Computed values

r2SCAN+rVV10 predicts that ScZnBa$_{2}$Se$_{5}$ (Cmc2$_{1}$) has a Ba 5d PDOS at E$_{F}$ (states/eV/Ba atom) of 0.075, a Zn 3d PDOS at E$_{F}$ (states/eV/Zn atom) of 0.060, a Sc 3d PDOS at E$_{F}$ (states/eV/Sc atom) of 0.057 and a Se 4p PDOS at E$_{F}$ (states/eV/Se atom) of 0.86.
DD-RSH-CAM gives the $\mathrm{Si_{Al}}$ defect in Al$_{4}$GaP$_{5}$ (Imm2) (site 4d at 0 0.4 0) an ε(0/+1) − E$_{v}$ of 2.40 eV and an E$_{c}$ − ε(0/+1) of 0.05 eV.